Calculated properties

## β-MgPd3 (space group Pm-3m)
PBEsol results
volume of the unit cell: 59.59 Å³
number of atoms in the cell: 4

## In3Ga3B2N8 (space group Cm)
GFN1-xTB (tight binding) results
unit-cell volume: 420.5 Å³
number of atoms in the cell: 32

## BeCd3Te4 (space group R3m)
r2SCAN results
cell volume V (hexagonal axes, Z = 3): 769.6 Å³

## Co$_{3}$Al$_{4}$ (space group C2/m)
PBE results
volume of the conventional unit cell: 198.3 Å³
number of atoms in the cell: 14
volume per atom: 14.16 Å³